Task: estimate the r2SCAN result for CuO₄Y₂ in Cmce, #64.
Answer: net moment per formula unit 0.00 μB